Compound  Space group  Theory  net spin magnetization [T]
MnIr2Te6  C2/m  r2SCAN + spin-orbit coupling  0.16
MnInBF$_6$  C2  r2SCAN + spin-orbit coupling  0.36
MnMg$_{14}$LiO$_{16}$  Pmmm  r2SCAN + spin-orbit coupling  0.16
Rh$_5$Fe$_2$V  Pbam  r2SCAN + spin-orbit coupling  0.96
Ni$_2$Mn$_3$  P4/mmm  r2SCAN + spin-orbit coupling  1.74
Ni$_{12}$Fe$_3$Ti  P4/mmm  r2SCAN + spin-orbit coupling  1.08
W2Ni3Si  P63/mmc  r2SCAN + spin-orbit coupling  0.25
NiCo$_3$  P6$_3$/mmc  r2SCAN + spin-orbit coupling  1.67
YMn2B2  C2/c  r2SCAN + spin-orbit coupling  0.91
YCoNiSi2  I-4m2  r2SCAN + spin-orbit coupling  0.20
AuCo$_2$Ti$_3$  P4/mmm  r2SCAN + spin-orbit coupling  0.34
PtNi$_2$Co  I$\bar{4}$m2  r2SCAN + spin-orbit coupling  0.94